CaNi2P2 (I4/mmm) / DFT (r2SCAN) / reflectance (450 nm): 42 % / reflectance (550 nm): 38 % / reflectance (633 nm): 43 % / reflectance (650 nm): 42 %
Mn2Pd6B (Fm-3m) / DFT (r2SCAN) / reflectance (450 nm): 59 % / reflectance (550 nm): 63 % / reflectance (633 nm): 64 % / reflectance (650 nm): 64 %
Y6AgGa5 (Cmmm) / DFT (r2SCAN) / reflectance (450 nm): 58 % / reflectance (550 nm): 58 % / reflectance (633 nm): 59 % / reflectance (650 nm): 59 %
La5AsS4 (I4/mmm) / r2SCAN+rVV10 / reflectance (450 nm): 22 % / reflectance (550 nm): 15 % / reflectance (633 nm): 23 % / reflectance (650 nm): 28 %
Sc2Ni2Bi (P4/mbm) / DFT (r2SCAN) / reflectance (450 nm): 52 % / reflectance (550 nm): 54 % / reflectance (633 nm): 58 % / reflectance (650 nm): 59 %
BaYGa (P4/nmm) / DFT (r2SCAN) / reflectance (450 nm): 51 % / reflectance (550 nm): 51 % / reflectance (633 nm): 50 % / reflectance (650 nm): 48 %
BaY2Rh9 (R-3m) / DFT (r2SCAN) / reflectance (450 nm): 58 % / reflectance (550 nm): 67 % / reflectance (633 nm): 69 % / reflectance (650 nm): 69 %
Li2Cd5O5 (C2/m) / DFT (r2SCAN) / reflectance (450 nm): 21 % / reflectance (550 nm): 22 % / reflectance (633 nm): 19 % / reflectance (650 nm): 19 %
BaPd5Ga3 (Cmcm) / DFT (r2SCAN) / reflectance (450 nm): 53 % / reflectance (550 nm): 58 % / reflectance (633 nm): 59 % / reflectance (650 nm): 60 %
Nb7Ru (I4/mmm) / DFT (r2SCAN) / reflectance (450 nm): 60 % / reflectance (550 nm): 63 % / reflectance (633 nm): 64 % / reflectance (650 nm): 64 %
La3AuZn2 (P4/mmm) / DFT (r2SCAN) / reflectance (450 nm): 59 % / reflectance (550 nm): 63 % / reflectance (633 nm): 61 % / reflectance (650 nm): 61 %
U3Fe2C5 (I4/mmm) / DFT (r2SCAN) / reflectance (450 nm): 44 % / reflectance (550 nm): 48 % / reflectance (633 nm): 50 % / reflectance (650 nm): 51 %
Bi3Te (Pmm2) / r2SCAN+rVV10 / reflectance (450 nm): 88 % / reflectance (550 nm): 87 % / reflectance (633 nm): 89 % / reflectance (650 nm): 90 %
LaYScMg (F-43m) / DFT (r2SCAN) / reflectance (450 nm): 59 % / reflectance (550 nm): 55 % / reflectance (633 nm): 59 % / reflectance (650 nm): 58 %
Ba2AlS4 (P21/m) / r2SCAN+rVV10 / reflectance (450 nm): 11 % / reflectance (550 nm): 25 % / reflectance (633 nm): 35 % / reflectance (650 nm): 36 %
La2Pt6AlSi (Pmmn) / DFT (r2SCAN) / reflectance (450 nm): 49 % / reflectance (550 nm): 52 % / reflectance (633 nm): 55 % / reflectance (650 nm): 55 %
AcPdSbH (P3m1) / DFT (r2SCAN) / reflectance (450 nm): 35 % / reflectance (550 nm): 24 % / reflectance (633 nm): 17 % / reflectance (650 nm): 22 %
V4GeC2 (R-3m) / DFT (r2SCAN) / reflectance (450 nm): 50 % / reflectance (550 nm): 56 % / reflectance (633 nm): 61 % / reflectance (650 nm): 61 %
Cs2Se2Cl (C2/m) / r2SCAN+rVV10 / reflectance (450 nm): 17 % / reflectance (550 nm): 12 % / reflectance (633 nm): 18 % / reflectance (650 nm): 19 %
Y2Al3Si4 (Cmce) / DFT (r2SCAN) / reflectance (450 nm): 62 % / reflectance (550 nm): 64 % / reflectance (633 nm): 64 % / reflectance (650 nm): 64 %
VNi6Zn (P4/mmm) / DFT (r2SCAN) / reflectance (450 nm): 68 % / reflectance (550 nm): 71 % / reflectance (633 nm): 71 % / reflectance (650 nm): 72 %
Y2Cu4GeSi3 (P-4m2) / DFT (r2SCAN) / reflectance (450 nm): 55 % / reflectance (550 nm): 52 % / reflectance (633 nm): 48 % / reflectance (650 nm): 47 %
TiTaMoCo (F-43m) / DFT (r2SCAN) / reflectance (450 nm): 62 % / reflectance (550 nm): 59 % / reflectance (633 nm): 57 % / reflectance (650 nm): 57 %
DyTl3 (Pm-3m) / DFT (r2SCAN) / reflectance (450 nm): 65 % / reflectance (550 nm): 72 % / reflectance (633 nm): 76 % / reflectance (650 nm): 75 %
YSc2Pt2In3 (Amm2) / DFT (r2SCAN) / reflectance (450 nm): 50 % / reflectance (550 nm): 56 % / reflectance (633 nm): 60 % / reflectance (650 nm): 61 %
PtAuGa2 (C2/m) / DFT (r2SCAN) / reflectance (450 nm): 56 % / reflectance (550 nm): 58 % / reflectance (633 nm): 59 % / reflectance (650 nm): 58 %
Y2RuGa4Ge2 (I4/mmm) / DFT (r2SCAN) / reflectance (450 nm): 43 % / reflectance (550 nm): 47 % / reflectance (633 nm): 48 % / reflectance (650 nm): 48 %
SrPd6Ga12 (R-3m) / DFT (r2SCAN) / reflectance (450 nm): 67 % / reflectance (550 nm): 63 % / reflectance (633 nm): 64 % / reflectance (650 nm): 64 %
BaCu2Sn2 (I4/mmm) / DFT (r2SCAN) / reflectance (450 nm): 50 % / reflectance (550 nm): 48 % / reflectance (633 nm): 47 % / reflectance (650 nm): 47 %
LaSc2Al3 (P4/mmm) / DFT (r2SCAN) / reflectance (450 nm): 58 % / reflectance (550 nm): 60 % / reflectance (633 nm): 60 % / reflectance (650 nm): 60 %
Pd8AuGa2 (Immm) / DFT (r2SCAN) / reflectance (450 nm): 57 % / reflectance (550 nm): 61 % / reflectance (633 nm): 64 % / reflectance (650 nm): 64 %
Sc3Pd (Pnma) / DFT (r2SCAN) / reflectance (450 nm): 46 % / reflectance (550 nm): 54 % / reflectance (633 nm): 56 % / reflectance (650 nm): 57 %